First-principles data

When BaNiSn3 in I4mm is calculated with PBEsol+DMFT at 600 K with a fixed double counting, the magnetic-ion share of the DMFT DOS at the gap edge where that share is smaller (0 if gapless or if a wide band sets the gap) is 0.00 % and the electronic heat capacity coefficient by DMFT is 4.75 mJ/(mol K²). When Ti5Pb3 in Cmcm is calculated with PBEsol+DMFT at 600 K with a fixed double counting, the magnetic-ion share of the DMFT DOS at the gap edge where that share is smaller (0 if gapless or if a wide band sets the gap) is 0.00 % and the electronic heat capacity coefficient by DMFT is 32.48 mJ/(mol K²). When DyCoGe in Pnma is calculated with r²SCAN+DMFT at 600 K with a fixed double counting (remark: 4f levels left out), the magnetic-ion share of the DMFT DOS at the gap edge where that share is smaller (0 if gapless or if a wide band sets the gap) is 0.00 % and the electronic heat capacity coefficient by DMFT is 6.6 mJ/(mol K²). We ran r²SCAN+DMFT at 600 K with a fixed double counting on Y4Co in Fdd2 and found that its magnetic-ion share of the DMFT DOS at the gap edge where that share is smaller (0 if gapless or if a wide band sets the gap) is 0.00 % and its electronic heat capacity coefficient by DMFT is 15.75 mJ/(mol K²). When Ti2VC3 in Immm is calculated with r²SCAN+DMFT at 600 K with a fixed double counting, the magnetic-ion share of the DMFT DOS at the gap edge where that share is smaller (0 if gapless or if a wide band sets the gap) is 0.00 % and the electronic heat capacity coefficient by DMFT is 5.10 mJ/(mol K²). When HfTi3As2 in I4mm is calculated with PBEsol+DMFT at 600 K with a fixed double counting, the magnetic-ion share of the DMFT DOS at the gap edge where that share is smaller (0 if gapless or if a wide band sets the gap) is 0.00 % and the electronic heat capacity coefficient by DMFT is 10.02 mJ/(mol K²). When Ti3C2H in R3m is calculated with PBEsol+DMFT at 600 K with a fixed double counting, the magnetic-ion share of the DMFT DOS at the gap edge where that share is smaller (0 if gapless or if a wide band sets the gap) is 0.00 % and the electronic heat capacity coefficient by DMFT is 6.54 mJ/(mol K²). When TiNbSe2 in P63/mmc (double counting: fixed, bands: pbesol, kelvin: 600) is calculated with PBEsol+DMFT at 600 K with a fixed double counting, the magnetic-ion share of the DMFT DOS at the gap edge where that share is smaller (0 if gapless or if a wide band sets the gap) is 0.00 % and the electronic heat capacity coefficient by DMFT is 7.2 mJ/(mol K²). When Y2V3Ni in C2 (double counting: fixed, bands: pbesol, kelvin: 600) is calculated with PBEsol+DMFT at 600 K with a fixed double counting, the magnetic-ion share of the DMFT DOS at the gap edge where that share is smaller (0 if gapless or if a wide band sets the gap) is 0.00 % and the electronic heat capacity coefficient by DMFT is 42.6 mJ/(mol K²). We ran r²SCAN+DMFT at 600 K with a fixed double counting on Ti2Co2NiCuIn2 in P-4m2 (double counting: fixed, bands: r2scan, kelvin: 600) and found that its magnetic-ion share of the DMFT DOS at the gap edge where that share is smaller (0 if gapless or if a wide band sets the gap) is 0.00 % and its electronic heat capacity coefficient by DMFT is 32.8 mJ/(mol K²). When Lu6Ni2Ga in Immm is calculated with PBEsol+DMFT at 600 K with a fixed double counting, the magnetic-ion share of the DMFT DOS at the gap edge where that share is smaller (0 if gapless or if a wide band sets the gap) is 0.00 % and the electronic heat capacity coefficient by DMFT is 17.91 mJ/(mol K²). We ran PBEsol+DMFT at 600 K with a fixed double counting on YNi4Cu8 in I4/mmm and found that its magnetic-ion share of the DMFT DOS at the gap edge where that share is smaller (0 if gapless or if a wide band sets the gap) is 0.00 % and its electronic heat capacity coefficient by DMFT is 17.3 mJ/(mol K²).